Simulation summary

Q: What does r2SCAN+SOC give for laitakarite (Bi4Se3) (R-3m) (remark: The undoped crystal's own electrons and holes change the coefficient by 10 μV/K or more up to 10²⁰ per cm³ at 300 K, up to 10²⁰ at 600 K and up to 10²¹ at 900 K, and the second set's often at heavier doping and lower temperature too. Those values, of which some even have their sign reversed, hang on the overlap, and on giving electrons and holes the same relaxation time. r2SCAN can close a real gap. HSE06 gives these bands no gap)?
A: The 300 K conductivity-to-relaxation-time ratio (undoped) is 33 ×10¹⁸ per Ω m s, the 600 K conductivity-to-relaxation-time ratio (undoped) is 32 ×10¹⁸ per Ω m s and the 900 K conductivity-to-relaxation-time ratio (undoped) is 35 ×10¹⁸ per Ω m s.

Q: What does HSE06 give for the cadmium–phosphorus complex (CdGa–PN) in wurtzite gallium nitride (P6<sub>3</sub>mc) (remark: Cd_Ga–P_N can rearrange into a lower defect)?
A: The metastable charge-state transition level (2+/3+) referenced to the VBM is 0.92 eV, the metastable charge-state transition level (2+/3+) under the CBM is 2.28 eV, the metastable charge-state transition level (+/2+) referenced to the VBM is 0.03 eV, the metastable charge-state transition level (+/2+) under the CBM is 3.16 eV, the metastable charge-state transition level (0/+) referenced to the VBM is 0.37 eV and the metastable charge-state transition level (0/+) under the CBM is 2.83 eV.